1. Li$_3$WO$_4$(OH) [P6$_3$mc]: r2SCAN meta-GGA net spin moment 0.00 μB per atom
2. Fe7GaAl4 [P-3m1]: r2SCAN meta-GGA net spin moment 1.39 μB per atom
3. Cr4Te5 [I4/m]: r2SCAN meta-GGA net spin moment 1.56 μB per atom
4. Na$_4$ScPa$_3$Te$_8$ [R$\bar{3}$m]: r2SCAN+rVV10 net spin moment 0.00 μB per atom
5. nickel tantalate [Pbcn]: r2SCAN+U net spin moment 0.00 μB per atom
6. Ti2GeN4 [Fd-3m]: r2SCAN meta-GGA net spin moment 0.00 μB per atom
7. CaLaY$_2$ [P4mm]: r2SCAN meta-GGA net spin moment 0.00 μB per atom
8. SrPdBi [P63/mmc]: r2SCAN+rVV10 net spin moment 0.05 μB per atom
9. Mg$_{14}$CrBi [Amm2]: r2SCAN meta-GGA net spin moment 0.00 μB per atom
10. La$_6$MgSi$_2$ [Immm]: r2SCAN meta-GGA net spin moment 0.09 μB per atom
11. CeAgI6 [P-1]: r2SCAN+rVV10 net spin moment 0.00 μB per atom
12. Zr$_5$Mn [P4/mmm]: r2SCAN meta-GGA net spin moment 0.56 μB per atom
13. AlHfBO$_5$ [C2/c]: r2SCAN meta-GGA net spin moment 0.00 μB per atom
14. Cu3(PO4)2 [R3]: r2SCAN+U net spin moment 0.00 μB per atom
15. NASICON-type LTP: r2SCAN meta-GGA net spin moment 0.00 μB per atom
16. tetragonal SrSnO3 [I4/mcm]: HSE06 hybrid DFT net spin moment 0.00 μB per atom
17. Co5Al4Ge [P4/mmm]: HSE06 hybrid DFT net spin moment 0.26 μB per atom
18. aluminium monotelluride [P6$_3$/mmc]: HSE06+D3 net spin moment 0.00 μB per atom
19. tetragonal barium dioxide: PBE0 net spin moment 0.00 μB per atom
20. Fe$_3$CoMn$_2$ [C2/m], -0.8% biaxial strain parallel to (001): DFT (PBEsol) (remark: doubtful) net spin moment 0.17 μB per atom
21. Cu$_2$CoO$_3$ [Pmmn]: SCAN (remark: doubtful) net spin moment 0.21 μB per atom
22. RbHoS$_2$ [R$\bar{3}$m], (11$\bar{2}$0) slab, film 6.0 angstroms in thickness: DFT (PBEsol) (remark: not the ground state) net spin moment 1.00 μB per atom
23. FePd$_{13}$ [C2/m]: r2SCAN meta-GGA net spin moment 0.57 μB per atom
24. M'-type europium tantalate: r2SCAN meta-GGA net spin moment 0.00 μB per atom
25. Ta$_7$Mo$_5$ [Cmmm]: r2SCAN meta-GGA net spin moment 0.00 μB per atom
26. NiScAlS$_4$ [Cmc2$_1$]: r2SCAN+rVV10 net spin moment 0.00 μB per atom
27. Ba$_3$Fe$_2$PbO$_9$ [P$\bar{3}$m1]: r2SCAN meta-GGA (remark: not the ground state) net spin moment 0.53 μB per atom
28. Be$_2$PoTe [Pna2$_1$]: HSE06+D3 net spin moment 0.00 μB per atom
29. Ti2CrPt2CuAl2 [P-4m2]: r2SCAN meta-GGA net spin moment 0.00 μB per atom
30. CrPt$_5$ [P4/mmm]: r2SCAN+rVV10 net spin moment 0.37 μB per atom
31. SrCu$_2$O$_3$ [Cmmm]: r2SCAN meta-GGA net spin moment 0.00 μB per atom
32. Rb2TlMn2F7 [I4/mmm]: r2SCAN+U net spin moment 0.00 μB per atom